DFT results

La2ZrRh4Ge3 (#115) | r2SCAN | Zr quadrupolar coupling constant CQ (absolute value): 30.1 MHz | highest pure quadrupole resonance frequency of zirconium: 9.04 MHz
Ba2Sr2Sb2S (#139) | r2SCAN+rVV10 | energy above the convex hull: 45 meV atom⁻¹ | atomisation energy per atom: 4.01 eV atom⁻¹ | mass density: 4.45 g/cc | SOC-corrected formation energy: -1.586 eV atom⁻¹
AcAgO2 (#166) | HSE06 | calculated smallest direct gap: 4.17 eV
Co4GaGe3 (#146) | r2SCAN | formation energy: -0.09 eV atom⁻¹
Ra3ThS7 (#44) | r2SCAN+rVV10 | avg. Bader charge (Ra): 1.51 e | avg. Bader charge (Th): 2.36 e | avg. Bader charge (S): -0.99 e
Cd3Zn4Se7 (#160), -1% biaxial strain in the (0001) plane | Stillinger-Weber (force field) | ΔE vs. the undeformed cell: 2.048 meV atom⁻¹ | average of the two in-plane principal stresses (tension taken as positive): -1.330 GPa
InCrMo2O6 (#146) | r2SCANh | calculated smallest direct gap: 2.63 eV | mass density: 6.68 g/cc | energy above the lowest-energy combination of other phases: 82 meV atom⁻¹
Ba3CaSb2O9 (P-3m1) | r2SCAN | mean atoms-in-molecules (AIM) basin volume for Ba: 22.5 Å³ | mean atoms-in-molecules (AIM) basin volume for Ca: 10.6 Å³ | mean atoms-in-molecules (AIM) basin volume for Sb: 9.0 Å³ | mean atoms-in-molecules (AIM) basin volume for O: 13.7 Å³
Zr4CuSi4 (#12) | r2SCAN | mean atoms-in-molecules (AIM) basin volume for Zr: 15.0 Å³ | mean atoms-in-molecules (AIM) basin volume for Cu: 14.9 Å³ | mean atoms-in-molecules (AIM) basin volume for Si: 19.4 Å³
Sc2HfRh3 (#65) | r2SCAN | C44: 60.0 GPa | C55: 59.5 GPa | C66: 7.3 GPa
BaHgSn (#194), (11-24) surface plane, BaHgSn termination above BaHgSn | r2SCAN | out-of-plane displacement of outer mercury atoms (positive away from the slab centre): -0.29 Å | out-of-plane displacement of outer tin atoms (positive away from the slab centre): 0.21 Å | out-of-plane displacement of outer barium atoms (positive away from the slab centre): -0.07 Å
Mn3Fe3Si2P (P-62m) | r2SCAN | highest magnetic moment on any atom: 3.12 Bohr magnetons | μ0M: 1.54 T | magnitude of the spin polarization at the Fermi level: 54 % | energy of the lowest non-ferromagnetic order relative to the ferromagnetic state: 106 meV per magnetic atom